Crystal & Symmetry & Method & Remark & Result & lab value \\
\hline
C6H14ClNO5 & P21 & r²SCAN+rVV10 & - & energy above hull 180 meV/atom; cohesive energy 4.25 eV/atom; density 1.60 g/cm³ & - \\
YCm$_3$(PO$_4$)$_4$ & Cm & r²SCAN & - & energy above hull 11 meV/atom; cohesive energy 6.28 eV/atom; density 6.59 g/cm³; net moment 7 μB per formula unit; formation energy with spin-orbit coupling -3.170 eV/atom & - \\
strontium copper nickel fluoride SrCuNiF$_6$ & C2 & r²SCAN+U & - & energy above hull 34 meV/atom; density 4.27 g/cm³ & - \\
Ca3Fe3(AsO4)4 & P21/c & r²SCAN+U & - & energy above hull 27 meV/atom; density 3.94 g/cm³ & - \\
Cs$_2$PoO$_3$ & P321 & r²SCAN+rVV10 & - & energy above hull 0.0 meV/atom; cohesive energy 3.56 eV/atom; density 5.58 g/cm³; formation energy with spin-orbit coupling -1.390 eV/atom & - \\
NpOCl$_3$ & P4$_2$/mnm & r²SCAN+rVV10 & - & energy above hull 65 meV/atom; cohesive energy 4.58 eV/atom; density 4.67 g/cm³; formation energy with spin-orbit coupling -2.265 eV/atom & - \\
potassium tantalum sulfide K$_3$TaS$_4$ & Pnma & r²SCAN+rVV10 & - & energy above hull 0.0 meV/atom; cohesive energy 4.41 eV/atom; density 3.09 g/cm³; formation energy with spin-orbit coupling -1.480 eV/atom & - \\
BaB12H12 & P31c & r²SCAN & - & energy above hull 0.0 meV/atom; cohesive energy 4.58 eV/atom; density 1.71 g/cm³ & - \\
strontium sulfite & P2$_1$/m & r²SCAN & - & energy above hull 71 meV/atom; cohesive energy 5.01 eV/atom; density 3.94 g/cm³ & SrSO3 (orthorhombic): density = 3.9 g/cm³ \\
C$_{10}$H$_{21}$NO$_3$ & P2$_1$ & r²SCAN+rVV10 & - & energy above hull 155 meV/atom; cohesive energy 4.26 eV/atom; density 1.30 g/cm³ & - \\
potassium titanium oxide K$_3$Ti$_8$O$_{17}$ & Cm & r²SCAN+U & - & energy above hull 0.0 meV/atom; density 3.55 g/cm³ & K3Ti8O17 (C2/m): density = 3.57 g/cm³ (single crystal, X-ray density, X-ray diffraction) \\
KNa3Au2Bi2 & Pm & r²SCAN+rVV10 & - & energy above hull 18 meV/atom; cohesive energy 2.55 eV/atom; density 6.79 g/cm³; formation energy with spin-orbit coupling -0.396 eV/atom & - \\
C$_{13}$H$_{16}$N$_2$O$_4$ & P2$_1$ & r²SCAN+rVV10 & - & energy above hull 211 meV/atom; cohesive energy 4.79 eV/atom; density 1.52 g/cm³ & - \\
Er(HSO4)3 & P21/c & r²SCAN & 4f levels left out & energy above hull 0.0 meV/atom; density 3.49 g/cm³ & - \\
In4GeSe4 & Pa-3 & r²SCAN+rVV10 & - & energy above hull 6 meV/atom; cohesive energy 3.40 eV/atom; density 5.68 g/cm³ & - \\
C28H18N4O8Zn2 & P-1 & r²SCAN+rVV10 & - & energy above hull 201 meV/atom; cohesive energy 5.35 eV/atom; density 1.84 g/cm³ & - \\